First-principles data

Compound; Symmetry; Case; Method; Remark; Result; expt.
RbNaTiS3; Cmcm; -; r2SCAN with spin–orbit coupling; -; "spin splitting of the valence band 0.00 meV; valence-band spin-splitting constant 0.00 eV Å; energy separation of the spin-split conduction bands 0.00 meV; spin-splitting parameter α of the conduction band 0.00 eV Å"; -
Co3Ni; R-3m; -; r2SCAN meta-GGA; -; K_0 219 GPa; -
TaPtSi; Cmcm; -; HSE06 hybrid DFT; doubtful: it includes the strain energy of another functional's geometry; enthalpy of formation -0.7 eV per atom; -
RhPd2In4; I4/mmm; -; r2SCAN meta-GGA; -; electronic DOS at the Fermi energy 0.51 per eV per atom; -
Ca2HgI4; R-3m; -; rVV10; -; lowest zone-center optical phonon frequency (negative if imaginary) 18.91 cm-1; -
LaAc2ThBi4; P2/m; -; r2SCAN+rVV10; -; "imaginary part of the interband dielectric function at 3 eV 14; imaginary part of the interband dielectric function at 5 eV 12"; -
Co2B; I4/mcm; absolute temperature 300 K; r2SCAN meta-GGA; -; "50% quantile of the κ_L-weighted phonon frequency distribution 109 cm-1; 90% quantile of the κ_L-weighted phonon frequency distribution 233 cm-1"; -
CdIn2S4; Fd-3m; -; r2SCAN meta-GGA; -; "convex hull distance ΔE_hull 0.0 meV/atom; E_coh per atom 3.34 eV per atom; density 4.80 g/cc"; density = 5 g/cm³
MgCdHgTe3; Cm; (010) surface plane, film 4.6 angstroms in thickness; HSEsol; doubtful: it includes the strain energy of another functional's geometry; E_surf 0.2 J m-2; -
defect chalcopyrite ZnIn2Se4(100) grown on cubic ZnSe(110); -; -; r2SCAN+rVV10 with HSE06 band edges; -; "valence band offset (ZnIn2Se4 relative to ZnSe) 0.0181 eV; conduction band offset (ZnIn2Se4 relative to ZnSe) -0.507 eV"; -
epsilon-NiIn; P6/mmm; -; r2SCAN meta-GGA; -; ρλ figure of merit along the worst transport axis 32.6 ×10⁻¹⁶ Ω m²; -
Sc2Pd3Pt3; Pmmm; -; r2SCAN meta-GGA; -; "distance between the nearest palladium and platinum atoms 2.81 Å; nearest-neighbour Pt–Pt distance 2.81 Å; distance between the nearest scandium and palladium atoms 2.81 Å"; -
Li4TaNb3O12; R3; niobium-on-tantalum antisite defect (NbTa); r2SCAN with HSE06 band edges; further charges may be stable; PL band width W(300 K) for electron capture by the +3 state 0.80 eV; -
Pnma GeSe(001) on P-4m2 CdZnTe2(100) [zincblende (110)]; -; -; r2SCAN+rVV10; -; "interfacial work of separation 0.262 J m-2; minimum atom–atom distance between film and substrate 2.48 Å; dipole potential step across the interface -0.0224 eV"; -
BaAu2Si; P6_3/mmc; -; r2SCAN meta-GGA; without LO-TO splitting; highest Γ-point phonon frequency 213 cm-1; -
HfPdSb; Pnma; -; r2SCAN meta-GGA; -; "average volume of hafnium atoms by Bader partitioning 15.7 Å³; average volume of palladium atoms by Bader partitioning 19.1 Å³; average volume of antimony atoms by Bader partitioning 23.2 Å³"; -
Ti6Sn2ON; C2/m; -; r2SCAN meta-GGA; -; ρλ figure of merit along the worst transport axis 24.3 ×10⁻¹⁶ Ω m²; -
C46H54Si2; P-1; -; rVV10; -; first-shell Si bond distance (max.) 1.912 Å; -
Ba2NiRhBi4; Amm2; -; r2SCAN+rVV10; -; "elastic constant C44 25.8 GPa; elastic constant C55 22.1 GPa; elastic constant C66 25.3 GPa"; -
Mg3Cu4Al2; C2/m; -; r2SCAN meta-GGA; -; "width of the hyperbolic region 0.00 eV; absorptive part ε_2 of the interband dielectric function averaged from 800 to 2500 nm 56"; -
2H-CuScO2; P63/mmc; Zr on Sc's site; HSE06 hybrid DFT; -; "(+/-) level relative to the valence band maximum 2.72 eV; (+/-) level's depth below the conduction band minimum 0.94 eV"; -
TiMo2C2; Cmcm; -; r2SCAN meta-GGA; -; V/N 11 Å^3/atom; -
AmZn5; P6/mmm; -; r2SCAN meta-GGA; -; "Drude plasma frequency 4.19 eV; √⟨v_F²⟩ 5.26 ×10⁵ m/s; bulk resistivity × electron mean free path 15.8 ×10⁻¹⁶ Ω m²; ω_p,min 3.97 eV; largest intraband plasma frequency 4.30 eV; ρλ along the most favorable axis 15.1 ×10⁻¹⁶ Ω m²"; -
Ni3Mn2Cr(PO4)6; P1; -; r2SCAN+U; -; μ_Cr 1.80 μB; -